DFT results

Compound, Symmetry, System, Theory, Magnetization M [μB/atom]
Ti2VCN2, Cm, -, DFT-PBEsol, 0.03
manganese disulphide, P6_3mc, AFM ↑↓↑↓, MS-PBEl, 0.00
Cu3NiO6, R-3m, -, r²SCAN+U, 0.10
Li6BeI8, Fm-3m, -, DFT-r2SCAN, 0.00
Mn7B3, P63mc, -, DFT-r2SCAN, 0.73
Ba2ZnSi3, Fmmm, -, DFT-r2SCAN, 0.00
Pt4AsS3, P-42m, -, DFT-r2SCAN, 0.00
Cr2RuC, R3m, -, DFT-r2SCAN, 0.00
BaSi4O9, P-6c2, -, r²SCAN0, 0.00
RbNaMnF5, Pmmm, -, DFT-PBEsol, 0.50
Rb2Pb2O3, I2_13, -, r²SCAN+rVV10, 0.00
V5Al4, I4/mmm, -, DFT-r2SCAN, 0.00
Rb2IrBr4F2, I4/mmm, -, r²SCAN+rVV10, 0.11
RbCrW2O8, P-3m1, -, r²SCAN+U, 0.00
ZrTi2N4, Fd-3m, -, DFT-r2SCAN, 0.00
YbFe2O4, R-3m, -, r²SCAN0, 1.43